Simulation summary

1. CdH10C8O12 (P-1, #2): r2SCAN+rVV10 elastic constant C11 69.8 GPa, elastic constant C12 42.7 GPa, elastic constant C13 20.9 GPa, elastic constant C22 64.3 GPa, elastic constant C23 27.8 GPa, elastic constant C33 47.3 GPa
2. CaTi2O4 (Pmmn, #59): r2SCAN+U elastic constant C44 44.8 GPa, elastic constant C55 97.1 GPa, elastic constant C66 35.1 GPa